Calculated properties

With GAM, we obtain for the (10-11) face of trigonal barium metatantalate (BaTa2O6) (P-31m) (10.7 Å film) a surface electron affinity of 2.55 eV.
Calculations on the (110) surface of Cu2BeGeTe4 (I-4) (ending in CuBeTe2 over CuGeTe2, from the bulk band edges) with r2SCAN+rVV10 yield a surface electron affinity of 5.08 eV.
Calculations on the (001) surface of ZnIn2Te4 (I-4) (ending in half a plane of In over 2 Te, from the bulk band edges) with HSE06 yield a surface electron affinity of 3.51 eV.
Calculations on the (11-20) surface of MgAcReO6 (P312) (7.9 Å film) with r2SCAN yield a surface electron affinity of 5.21 eV.
With HSE06, we obtain for the (01-1) surface of LuMoO4Br (P-1) (ending in O over Br and Lu, from the bulk band edges) a surface electron affinity of 5.26 eV.
With HSE06, we obtain for the (0001) surface of Mo2Se3S (P-6m2) (ending in S over Mo, from the bulk band edges) a surface electron affinity of 4.78 eV.
Calculations on the (11-20) face of trigonal CsTiO6I (P312) (7.8 Å film) with r2SCAN yield a surface electron affinity of 5.27 eV.
With PBEsol+D3(BJ), we obtain for a 2D sheet of orthorhombic arsenic dioxide (AsO2) (Pnma) (1 layer) a surface electron affinity of 4.94 eV.
Calculations on the (110) face of orthorhombic RbNbS3 (Cmc21) (12.2 Å film) with AM05 yield a surface electron affinity of 4.06 eV.
With r2SCAN, we obtain for the (110) face of tetragonal In2IrO6 (P42/mnm) (outermost layer O, subsurface 2 O, from the bulk band edges) a surface electron affinity of 6.54 eV.
Calculations on the (100) face of tetragonal Ba2MgS2I2 (I4/mmm) (7.4 Å film) with HISS yield a surface electron affinity of 2.12 eV.
With r2SCAN+rVV10, we obtain for the (001) surface of CdZn3Se4 (P-4m2) (ending in half a plane of Zn over Se, Zn, Se and Zn, from the bulk band edges) a surface electron affinity of 4.16 eV.